HfCuAu2 (Pmmn) / DFT-r2SCAN / field gradient Vzz (Cu) 1.43 ×10²¹ V/m² / field gradient's asymmetry (Cu) 0.85
SnRbAs (P3m1) / r2SCAN+rVV10 / volume 33.1 Å³ per atom
PdMo3Ti4 (Pmmm) / DFT-r2SCAN / absorption of a small sphere in water (400 to 700 nm) 13 μm²/μm³ / absorption of a small sphere in water (700 to 1350 nm) 4.2 μm²/μm³
Sn3In4AgBa2 (P-4m2) / DFT-r2SCAN / volume 30.4 Å³ per atom
Ni2CoSc3 (P4/mmm) / DFT-r2SCAN / mean Bader basin volume (Sc) 10.8 Å³ / mean Bader basin volume (Co) 20.4 Å³ / mean Bader basin volume (Ni) 20.4 Å³
CuRh4Zr3 (Pmmm) / DFT-r2SCAN / nearest neighbours (Zr–Rh) 2.63 Å / nearest neighbours (Rh–Cu) 2.76 Å
ordered Mg0.25Hg0.25Cd0.5Se (I-42m) / HSE06 + spin-orbit coupling / undoped Seebeck coefficient (900 K) -606 μV/K
Mg3Sc (P6_3/mmc) / DFT-r2SCAN / states at the Fermi level 0.95 per eV per atom
Ga2Te3 (Cc) / DD-RSH-CAM with spin-orbit coupling / theoretical excess of the least direct gap over the band gap by DD-RSH-CAM 0.21 eV
CuPtLaGe2 (I-4m2) / DFT-r2SCAN / volume 18.9 Å³ per atom
ordered Sn0.25Ge0.75Se0.25Te0.75 (Pm), -0.5% equibiaxial strain in (001) / rVV10 / theoretical band gap 0.28 eV
Cu2MgSr6 (Immm) / DFT-r2SCAN / magnetisation 0.014 T / spin polarisation at Fermi level 0.0 %
WVO4 (P-1) / r2SCAN+U / energy of formation -2.30 eV per atom
Al3Ca (P6_3/mmc) / DFT-r2SCAN / elastic constant (C11) 115 GPa / elastic constant (C12) 36.4 GPa / elastic constant (C13) 37.3 GPa / elastic constant (C33) 120 GPa / elastic constant (C44) 33.8 GPa
Zn2CuTa (P4mm) / DFT-r2SCAN / quadrupole coupling size (Cu) 3.91 MHz / highest NQR line (Cu) 1.95 MHz
tetragonal WSrO4(101) slab, Sr-terminated, with O beneath / DFT-r2SCAN / outer atoms move out from slab middle (Sr) -0.27 Å
HgCuAuGeS4 (I-4), lattice fixed to that of AuCuHgSiS4 / OFR2 / theoretical band gap 0.00 eV
ordered HgBe2Se0.5Te2.5 (P3m1) / DFT-PBEsol / energy of formation -0.23 eV per atom
Mg5Pt3 (I4/mcm), (101) surface, 9.4 Å film / DFT-PBEsol (remark: doubtful) / density of states within about 0.2 eV of the Fermi level 0.412 states/eV per atom
InTe2 (P-3m1), +0.5% equibiaxial strain in (10-10) / DFT-HSE06 / theoretical band gap 0.00 eV
C14H14O2S2 (C2/c) / r2SCAN+rVV10 / electron mass (at 12° from [10−1]) 13 m_e / electron mass (at 28° from [101]) 26 m_e / electron mass (along b) 36 m_e
NaRb2P (P6_3/mmc), -1.5% equibiaxial strain in (0001) / DFT-HSE06 / lattice constant a 5.215 Å / lattice constant c 11.50 Å / density 2.758 g/cm³ / mean distance to the nearest neighbour 3.264 Å / shortest distance from Rb to its first shell of neighbours 3.517 Å / longest distance from Rb to its first shell of neighbours 3.932 Å
Al3Ti4 (P6/mmm) / DFT-r2SCAN / plasma frequency 3.54 eV / rms Fermi velocity 3.98 ×10⁵ m/s / resistivity times mean free path 16.6 ×10⁻¹⁶ Ω m² / lowest plasma frequency 3.01 eV / highest plasma frequency 4.42 eV / resistivity times mean free path along best axis 11.6 ×10⁻¹⁶ Ω m²
zinc-blende ZnS, under +6.75% shear between [110] and [001] / DFT-r2SCAN / energy relative to the unstrained cell 13.93 meV/atom / shear stress 3.378 GPa
Zn2ScPd2 (C2/m), on the lattice of Mg2ScPd2 / DFT-r2SCAN / lowest optical phonon at the zone centre (negative if imaginary) 41.13 cm⁻¹
laitakarite (Bi4Se2S) / DFT (LDA) / lowest optical phonon at the zone centre (negative if imaginary) 29.22 cm⁻¹
BiGaY2 (Cmcm) / r2SCAN+rVV10 / mean Bader basin volume (Y) 17.8 Å³ / mean Bader basin volume (Ga) 31.6 Å³ / mean Bader basin volume (Bi) 43.2 Å³
PtRuMoTi (Pmmm) / OFR2 / density of states within about 0.2 eV of the Fermi level 0.978 states/eV per atom / mean Fermi velocity 4.548 10⁵ m/s
Hf2CaN3 (Immm) / DFT-r2SCAN / volume 14.0 Å³ per atom
PdRuScY (F-43m) / DFT-r2SCAN / electrons per atom (filled shells, Pd 4d) 9.2 / band centre from the Fermi level (filled shells, Pd 4d) -3.63 eV
C8H11ClCoN3O5P (C2/m) / r2SCAN+rVV10 / field gradient Vzz (Cl) -6.51 ×10²¹ V/m² / field gradient's asymmetry (Cl) 0.15 / quadrupole coupling size (Cl) 12.9 MHz / highest NQR line (Cl) 6.45 MHz
NpLa3Rb3Se8 (R-3m) / r2SCAN+rVV10 / electron mass (in the ab plane) 3.6 m_e